First-principles data

| formula | space group | system | measured | functional | remark | result |
|---|---|---|---|---|---|---|
| ordered CaZr0.5Ti0.5SiO5 | P-1, #2 | substitutional europium impurity at the calcium site (Eu_Ca) | - | r2SCAN with HSE06 band edges | further charges may be stable | full width at half maximum of the emission band at 300 K for hole capture at charge 0 0.58 eV |
| Ba2AgP | R3m, #160 | - | - | PBEsol | - | hole effective mass (harmonic mean over directions) 0.904 m0; Voigt–Reuss–Hill shear modulus 11.81 GPa; Hill-averaged Young's modulus 30.47 GPa; elastic modulus C11 40.01 GPa; elastic modulus C12 19.35 GPa |
| SrCo4Ge6 | I-42m, #121 | - | - | r2SCAN | - | average QTAIM charge of Sr 1.30 e; average QTAIM charge of Co -0.27 e; average QTAIM charge of Ge -0.04 e |
| iron telluride | P6_3/mmc, #194 | - | FeTe (P4/nmm): ordered moment = 2 μB (for Fe, approximate value, slight excess Fe, neutron diffraction) | PBEsol | - | electronic DOS in a window of about ±0.2 eV centered on the Fermi energy 0.833 states/eV per atom; ⟨vF⟩ 3.050 10⁵ m/s; electron spin polarization in an energy window around EF -15.61 %; highest spin moment of any atom 1.613 μ_B |
| Y3Ge5/InAlP2(001) contact | - | - | - | r2SCAN with HSE06 band edges | this method failed a lab check: a barrier's change between two contacts on one III–V crystal; this method failed a lab check: a barrier's change between two nitrides or other such compounds on Si or Ge | Ec − EF at the interface 1.16 eV; EF − Ev at the interface 1.07 eV |
| YZrSb | P4/nmm, #129 | - | - | PET-MAD-S 1.6 (machine-learned potential) | - | Voigt–Reuss–Hill shear modulus 34.24 GPa; Hill-averaged Young's modulus 88.80 GPa; elastic modulus C11 95.63 GPa; elastic modulus C12 70.29 GPa; elastic modulus C13 44.39 GPa; elastic modulus C33 148.2 GPa |
| YMnAl5 | P4/mmm, #123 | - | - | r2SCAN | - | elastic tensor component C11 169 GPa; elastic tensor component C12 11.9 GPa; elastic tensor component C13 49.3 GPa; elastic tensor component C33 164 GPa; elastic tensor component C44 68.7 GPa; elastic tensor component C66 55.3 GPa |
| TiRhIr | P6_3/mmc, #194 | - | - | r2SCAN | - | absorption cross section per unit volume of a small sphere in water from 400 to 700 nm 6.2 μm²/μm³; absorption cross section per unit volume of a small sphere in water from 700 to 1350 nm 3.4 μm²/μm³ |
| Ba3SrTaNbSe9 | P3m1 | - | - | TASK | - | calculated band gap 0.7 eV |
| KV5Te8 | C2/m, #12 | - | - | r2SCAN+rVV10 | - | Drude plasma frequency 0.70 eV; Fermi-surface rms average of vF 1.10 ×10⁵ m/s; ρ0λ product 142 ×10⁻¹⁶ Ω m²; minimum unscreened plasma frequency 0.58 eV; plasma frequency along the direction where it is highest 0.76 eV; resistivity–mean free path product along the best axis 120 ×10⁻¹⁶ Ω m² |
| ordered RbSe0.75S0.25 | P3m1, #156 | - | - | PBEsol | - | effective mass of electrons 0.55 m0 |
| YWN3 | C2/c, #15 | native tungsten interstitial (W_i), at the allowed chemical potentials that minimize its formation energy | - | r2SCAN with HSE06 band edges | further charges may be stable | ΔEf(q = +6) with the Fermi energy at the VBM -5.36 eV; ΔEf(q = +5) with the Fermi energy at the VBM -4.47 eV; ΔEf(q = +4) with the Fermi energy at the VBM -3.68 eV; ΔEf(q = +3) with the Fermi energy at the VBM -2.59 eV; ΔEf(q = +2) with the Fermi energy at the VBM -0.78 eV; ΔEf(q = +1) with the Fermi energy at the VBM 1.09 eV |
| Sc3Hf2Zr | P21/m | - | - | r2SCAN | - | EFG tensor eigenvalue Vzz for Zr 5.23 ×10²¹ V/m²; η of the EFG at Zr 0.85; magnitude of the Zr quadrupole coupling constant 22.2 MHz; highest ν_NQR(Zr) 6.03 MHz |
| SrTeO3·H2O | P2_1/c, #14 | - | - | r2SCAN+rVV10 | - | O 2p orbital occupancy per atom 5.1; occupied O 2p band center relative to the valence band maximum -2.19 eV |
| WSnS3Se | Imm2 | (110) surface, 15.3 Å film | - | LDA | doubtful: it includes the strain energy of another functional's geometry | surface energy 0.4 J/m^2 |
| Sc2C3 | I-43d | - | - | r2SCAN | - | cell volume per atom 11 A^3/atom |